{"compound": "trigonal chromium selenide bromide", "space_group": "No. 156", "method": "r2SCAN+rVV10", "unit-cell volume [Å³]": 69.36, "number of formula units Z": 1, "volume per atom [Å³]": 23.12}
{"compound": "monoclinic Ta₃Ge₅As", "space_group": "No. 5", "method": "GGA-PBEsol", "unit cell volume (Z = 2) [Å³]": 286.0}
{"compound": "ZrCoZn", "space_group": "Cmcm", "method": "r2SCAN+rVV10", "unit cell volume [Å³]": 180.2, "number of formula units Z": 4}
{"compound": "orthorhombic Ca-La-Ni compound CaLaNi", "space_group": "No. 63", "method": "r2SCAN meta-GGA", "cell volume (12 atoms) [Å³]": 353.9}
{"compound": "chalcopyrite copper aluminum diselenide", "method": "SevenNet-0 (machine-learned potential)", "unit cell volume (16 atoms) [Å³]": 355.8, "volume per atom [Å³]": 22.24}
{"compound": "orthorhombic hydronium bisulfate", "space_group": "No. 19", "method": "r2SCAN+rVV10", "unit cell volume [Å³]": 349.2, "number of atoms in the cell": 40}
{"compound": "monoclinic lead tin telluride PbSnTe₂", "space_group": "No. 12", "method": "PET-OMAD-S (machine-learned potential)", "unit cell volume [Å³]": 257.6, "number of formula units Z": 2}
{"compound": "Eu2Ge", "space_group": "Pnma", "method": "GGA-PBE", "unit-cell volume (Z = 4) [Å³]": 358.3, "volume per atom [Å³]": 29.86}
{"compound": "cubic sodium platinum boride NaPtB", "space_group": "No. 198", "method": "r2SCAN meta-GGA", "volume of the conventional unit cell (12 atoms) [Å³]": 191.5}
{"compound": "clinopyroxene ScNaGe₂O₆", "method": "r2SCAN meta-GGA", "conventional cell volume [Å³]": 497.2, "number of atoms in the cell": 40, "volume per atom [Å³]": 12.43}
{"compound": "cubic triiron aluminide", "space_group": "No. 225", "method": "PBE0", "unit cell volume (Z = 4) [Å³]": 206.2}
{"compound": "rock-salt strontium telluride", "method": "GGA-PBEsol", "cell volume V (8 atoms) [Å³]": 289.4, "volume per atom [Å³]": 36.17}
{"compound": "C4H6N2S2Pb", "space_group": "Pmmn", "method": "HSE06+D3", "cell volume V [Å³]": 437.1, "number of atoms in the cell": 30}
{"compound": "rhombohedral Li-Au-Zn-Cd compound Li₂AuZnCd₄", "space_group": "No. 160", "method": "GGA-PBEsol", "volume of the conventional unit cell (hexagonal axes) [Å³]": 413.9, "number of formula units Z": 3, "volume per atom [Å³]": 17.24}
{"compound": "tetragonal copper titanium molybdenum selenide Cu₆TiMoSe₈", "space_group": "No. 111", "method": "r2SCANh", "unit cell volume (16 atoms) [Å³]": 352.2, "volume per atom [Å³]": 22.01}
{"compound": "orthorhombic cesium ferrate", "space_group": "No. 62", "method": "r2SCAN meta-GGA", "volume of the unit cell [Å³]": 587.4, "number of formula units Z": 4}
{"compound": "monoclinic LiRb₇C₄₈Cl₈", "space_group": "No. 6", "method": "r2SCAN+rVV10", "cell volume V [Å³]": 945.3, "number of formula units Z": 1}
{"compound": "rhombohedral Zr-Ta-Al compound Zr₂Ta₃Al", "space_group": "No. 167", "method": "r2SCAN meta-GGA", "volume of the conventional unit cell (hexagonal axes, Z = 6) [Å³]": 707.4}
{"compound": "Y4ZnTe3", "space_group": "Cmcm", "method": "r2SCAN+rVV10", "cell volume [Å³]": 881.9, "number of formula units Z": 4}
{"compound": "FeNi4PdSb", "space_group": "P4/mmm", "method": "MACE-MPA-0 (machine-learned potential)", "cell volume V (7 atoms) [Å³]": 98.44, "volume per atom [Å³]": 14.06}
{"compound": "VNi2Ga", "space_group": "Fm-3m", "method": "r2SCAN meta-GGA", "volume of the conventional unit cell (16 atoms) [Å³]": 190.6}
{"compound": "orthorhombic manganese iron oxide MnFeO₄", "space_group": "No. 74", "method": "r2SCAN+U", "conventional cell volume (Z = 4) [Å³]": 258.7, "volume per atom [Å³]": 10.78}
{"compound": "tetragonal Ba₄As₂Te", "space_group": "No. 122", "method": "r2SCAN+rVV10", "unit cell volume [Å³]": 1028, "number of formula units Z": 4, "volume per atom [Å³]": 36.71}
{"compound": "β-CuCNS", "space_group": "R3m", "method": "HSE06 hybrid DFT", "unit cell volume (hexagonal axes) [Å³]": 215.3, "number of atoms in the cell": 12}